We ran r2SCAN+rVV10 on a-Si₀.₂₇B₀.₃₆H₀.₃₇ (density 2.069 g/cm³) (remark: a learned potential made the glass) and found that its Young's modulus E is 105.305 GPa, its average CN is 5.177, its avg. bond length is 1.963 Å, its E_form is 0.134 eV per atom and its pressure P is 6.806 GPa.